* monoclinic Rb$_2$Sc$_2$PaS$_6$ in C2/m: r2SCAN+rVV10 elastic stiffness constant C$_{11}$ 87.9 GPa, elastic stiffness constant C$_{12}$ 27.2 GPa, elastic stiffness constant C$_{13}$ 18.0 GPa, elastic stiffness constant C$_{22}$ 91.1 GPa, elastic stiffness constant C$_{23}$ 20.7 GPa, elastic stiffness constant C$_{33}$ 63.8 GPa
* monoclinic MnTeS$_4$ in P2/m: r2SCAN+rVV10 shortest Mn–S distance 2.36 Å, shortest Te–S distance 2.63 Å
* a-O₀.₅₇₁₄In₀.₁₄₂₉Ga₀.₁₄₂₉Zn₀.₁₄₂₉, Pb(In) defect, site-averaged: HSE06 (remark: this method missed its lab check; a learned potential made the glass) E$_t$ − E$_V$, vertical transition 0 → +1 0.81 eV, E$_{CBM}$ − ε$_{vert}$(0→+1) 1.88 eV, E$_t$ − E$_V$, vertical transition -1 → 0 0.65 eV, E$_{CBM}$ − ε$_{vert}$(-1→0) 2.04 eV
* tetragonal HgSnAs$_2$ in I-42d: G0W0@HSE06 with spin-orbit coupling signed inversion gap at the G0W0 level (negative when bands are inverted) -0.63 eV, G₀W₀ margin of the topological class 0.10 eV, lasting inversion energy from one-shot GW 0.00 eV
* zircon-type CaCrO$_4$, substitutional Li on the Ca site: r2SCAN with HSE06 band edges (remark: further charges may be stable) no-phonon line energy for electron trapping by the defect in charge state 0 2.46 eV, structural relaxation energy after a defect of charge 0 captures an electron 0.56 eV, ⟨ħω⟩ (e⁻ capture, initial q = 0) 59 meV, lower limit of the Huang-Rhys parameter for electron capture at q = 0 9.6, classical activation energy for non-radiative electron capture by a centre of charge 0 1.59 eV, emission peak energy for radiative electron capture in charge state 0 1.90 eV
* NbCo3 in P63mc: B3LYP ΔE$_f$ 0.03 eV atom⁻¹ [measured: NbCo3 (phase not stated): formation enthalpy -14.1 kcal/mol (298 K)]
* tetragonal NaAuC$_2$ in P4/mmm: r²SCAN V/N 18.0 Å3/atom
* monoclinic Ag$_2$HgGeTe$_3$Se in Cm: r2SCAN+rVV10 (remark: without LO-TO splitting) highest Γ-point phonon frequency 259 cm-1
* trigonal Zr$_2$PtS$_3$Se$_3$ in P3m1: rVV10 softest optical mode frequency at q = 0 (negative if unstable) 24.15 cm-1
* hexagonal Zr$_4$AlGeC$_2$ in P-6m2: r²SCAN wavelength of the dip in reflectivity 490 nm, dip reflectance 43 %
* SrMnSbF in P4/nmm, neutral F vacancy, F-rich: r²SCAN ΔE$_f$ without atomic relaxation 6.59 eV, change in total magnetic moment 1 μB
* LaNiIrSnP in P4/nmm: r²SCAN electric field gradient (EFG) V$_{zz}$ at lanthanum nuclei -8.59 ×10²¹ V/m², η of the EFG at La 0.00, magnitude of e²qQ/h at the La site 42.8 MHz, highest nuclear quadrupole resonance frequency of lanthanum 9.17 MHz, electric field gradient (EFG) V$_{zz}$ at nickel nuclei -2.42 ×10²¹ V/m², η of the EFG at Ni 0.00
* In$_x$Ga$_{1-x}$As (x = 0.625)–AlAs$_{1-x}$Sb$_x$ (x = 0.5625) heterointerface on InP(110): HSE06 + SOC E$_c$(AlAs$_{0.4375}$Sb$_{0.5625}$) - E$_c$(In$_{0.625}$Ga$_{0.375}$As) 0.856 eV, E$_v$(In$_{0.625}$Ga$_{0.375}$As) - E$_v$(AlAs$_{0.4375}$Sb$_{0.5625}$) -0.00981 eV, theoretical energy gap of In$_{0.625}$Ga$_{0.375}$As 0.553 eV, theoretical energy gap of AlAs$_{0.4375}$Sb$_{0.5625}$ 1.40 eV
* cubic GaAl$_3$P$_4$ in P-43m, Al vacancy: HSE06 ε(3+/1+) − E$_v$ 0.80 eV, E$_c$ − ε(3+/1+) 1.52 eV, ε(1+/1-) − E$_v$ 1.22 eV, E$_c$ − ε(1+/1-) 1.09 eV, ε(1-/2-) − E$_v$ 1.31 eV, E$_c$ − ε(1-/2-) 1.00 eV
* tetragonal Rb$_3$OsS$_4$ in I4/mmm: LAK theoretical energy gap 0.00 eV
* rhombohedral Ca$_4$TiTa$_3$N$_8$ in R-3m: r²SCAN shear modulus G 155 GPa, Young's modulus E 373 GPa, Poisson coefficient 0.20, calculated density 7.52 g cm⁻³, bulk modulus under hydrostatic loading 207 GPa, universal anisotropy index (5G_V/G$_R$ + K$_V$/K$_R$ − 6) 0.05
* rhombohedral BaCaPd$_2$ in R-3m: r²SCAN magnitude of e²qQ/h at the Ca site 4.73 MHz, highest nuclear quadrupole resonance frequency of calcium 1.01 MHz, electric field gradient (EFG) V$_{zz}$ at palladium nuclei -0.17 ×10²¹ V/m², η of the EFG at Pd 0.00, magnitude of e²qQ/h at the Pd site 2.70 MHz, highest nuclear quadrupole resonance frequency of palladium 0.809 MHz
* orthorhombic BiNbO$_4$ in Cmc2$_1$: r²SCAN electron DOS effective mass 2.6 m0, 300 K effective density of conduction-band states N$_C$ 1e+20 cm⁻³, splitting between the lowest and second-lowest conduction bands 0.21 eV, hole effective mass m$_p$* 2.2 m0, m*$_{DOS}$,h 4.4 m0, VB effective density of states at room temperature 2.3e+20 cm⁻³
* Sc3RuSi3 in Pnma, (101) surface, ending in Ru over ScSi: r²SCAN average surface stress (f$_{xx}$ + f$_{yy}$)/2 (positive in tension) 0.9 N/m
* Mg6TiO8 in Fm-3m, Mg vacancy: r2SCAN with HSE06 band edges emission FWHM at room temperature for electron capture in charge state -1 0.78 eV
* monoclinic Li$_3$BO$_3$ in P2$_1$/c: HSE06 ΔE$_f$ -2.34 eV atom⁻¹
* rhombohedral Cs$_3$Rb$_2$CuSb$_2$ in R-3m: r²SCAN V/N 42.3 Å3/atom
* monoclinic CuSi$_2$P$_3$ in Cc: HSE06 + SOC S (undoped, 600 K) -148 uV/K, S (undoped, 900 K) -121 uV/K
* C6H18N4O4 in P21/c: r2SCAN+rVV10 shear modulus G 4.8 GPa, Young's modulus E 13.3 GPa, Poisson coefficient 0.37, calculated density 1.38 g cm⁻³, bulk modulus under hydrostatic loading 15.6 GPa, universal anisotropy index (5G_V/G$_R$ + K$_V$/K$_R$ − 6) 6.2
* orthorhombic SrWO$_4$ in Cmc2$_1$: HSE06+BSE ground-state direct-exciton binding energy 0.837 eV, optical gap (lowest bright exciton) 3.341 eV, index of refraction n at a wavelength of 589 nm accounting for electron-hole attraction 2.309 [measured: SrWO4 (scheelite, I41/a): refractive index 1.8807 (single crystal, at 632.8 nm, along c, minimum deviation prism)]
* Nb5Mo4Cr in P4/mmm: r²SCAN electronic DOS at the Fermi energy 0.70 per eV per atom
* trigonal Cs$_3$NaHg$_2$Cl$_8$ in P-3m1: HSE06 theoretical minimum direct band gap 4.18 eV, theoretical E$_g$^SOC 4.13 eV, theoretical lowest direct energy gap with spin–orbit effects 4.13 eV
* triclinic CuSO$_4$·5H$_2$O in P-1, on the r2SCAN+rVV10 structure: r2SCANh theoretical energy gap 3.42 eV
* tetragonal La$_5$Pt$_2$Sb in I4/mcm: r²SCAN average net Bader charge per La atom 1.21 e, average net Bader charge per Pt atom -2.11 e, average net Bader charge per Sb atom -1.85 e
* B19 TiPt in Pmma: PBEsol ΔE$_f$ -0.95 eV atom⁻¹
* Pd2InSn in Imma: r²SCAN plasma frequency 5.25 eV, v$_F$,rms 8.19 ×10⁵ m/s, resistivity–mean free path product (ρλ) 15.8 ×10⁻¹⁶ Ω m², minimum unscreened plasma frequency 5.18 eV, plasma frequency along the direction where it is highest 5.32 eV, product of resistivity and electron mean free path along the most favourable axis 14.9 ×10⁻¹⁶ Ω m²
* Hf3P in Cmcm: HSE06 density of states within about 0.2 eV of the Fermi energy 0.390 states/eV per atom